Calculated properties

crystal & symmetry & theory & result \\
\hline
TiInF$_4$ & No. 15 & r²SCAN+U & DOS effective mass m$_d$* of the conduction band 9.9 m0; N$_c$ at 300 K 7.8e+20 per cm³; splitting between the lowest CB and the next like-spin CB 0.00 eV; absolute energy difference between the majority- and minority-spin conduction band edges 0.52 eV; hole effective mass m$_h$* 6.2 m0; hole DOS mass m$_{dh}$ 3.8 m0 \\
Ba$_2$UO$_{10}$P$_2$ & No. 2 & r2SCAN meta-GGA & DOS effective mass m$_d$* of the conduction band 37 m0; N$_c$ at 300 K 5.7e+21 per cm³; energy of the next conduction band above the lowest one 0.01 eV; hole effective mass m$_h$* 13 m0; hole DOS mass m$_{dh}$ 8.8 m0; hole effective density of states (Nv) at 300 K 6.5e+20 per cm³ \\
spinel cadmium iron oxide & No. 227 & r²SCAN+U & DOS effective mass m$_d$* of the conduction band 18 m0; N$_c$ at 300 K 1.9e+21 per cm³; splitting between the lowest CB and the next like-spin CB 0.00 eV; hole effective mass m$_h$* 2.8 m0; hole DOS mass m$_{dh}$ 8.7 m0; hole effective density of states (Nv) at 300 K 6.5e+20 per cm³ \\
SnCr$_2$Na$_2$Se$_6$ & No. 12 & r2SCAN meta-GGA & DOS effective mass m$_d$* of the conduction band 2.3 m0; N$_c$ at 300 K 8.7e+19 per cm³; splitting between the lowest CB and the next like-spin CB 0.00 eV; hole effective mass m$_h$* 1.0 m0; hole DOS mass m$_{dh}$ 2.1 m0; hole effective density of states (Nv) at 300 K 7.7e+19 per cm³ \\